First-principles data

Co2TaSi2 in No. 139 / AM05 (remark: without LO-TO splitting) / highest phonon wavenumber at q = 0 (without LO–TO splitting): 585 cm-1
Na2Sn(OH)6 in No. 148 / r2SCAN+rVV10 (remark: has imaginary modes; without LO-TO splitting) / highest phonon wavenumber at q = 0 (without LO–TO splitting): 3751 cm-1
TiSe in No. 187, in the unit cell of TiS / GFN1-xTB (tight binding) (remark: without LO-TO splitting) / highest phonon wavenumber at q = 0 (without LO–TO splitting): 270 cm-1
LaPdP in No. 187 / PBEsol (remark: without LO-TO splitting) / highest phonon wavenumber at q = 0 (without LO–TO splitting): 283 cm-1
half-Heusler MnAuSn / r2SCAN (remark: without LO-TO splitting) / highest phonon wavenumber at q = 0 (without LO–TO splitting): 157 cm-1
Zr6NiGa2 in No. 189, under 4 GPa pressure / PBEsol (remark: without LO-TO splitting) / highest phonon wavenumber at q = 0 (without LO–TO splitting): 234 cm-1
BiFeF6 in No. 148 / r2SCAN+U (remark: without LO-TO splitting) / highest phonon wavenumber at q = 0 (without LO–TO splitting): 565 cm-1
AuAlSe2 in No. 166 / PET-OMAD-S (machine-learned potential) (remark: without LO-TO splitting) / highest phonon wavenumber at q = 0 (without LO–TO splitting): 370 cm-1
Li2RhGa in F-43m, +2.4% biaxial strain in the (001) plane, other dimensions held / MACE-MPA-0 (machine-learned potential) (remark: without LO-TO splitting) / highest phonon wavenumber at q = 0 (without LO–TO splitting): 396 cm-1
Cs3LiMoWO8 in No. 156 / PET-OMat-S (machine-learned potential) (remark: without LO-TO splitting) / highest phonon wavenumber at q = 0 (without LO–TO splitting): 898 cm-1
CsCaP in No. 129, under 4 GPa pressure / PBEsol (remark: without LO-TO splitting) / highest phonon wavenumber at q = 0 (without LO–TO splitting): 285 cm-1
SrMgZnSi2 in No. 119 / HSE12s (remark: without LO-TO splitting) / highest phonon wavenumber at q = 0 (without LO–TO splitting): 407 cm-1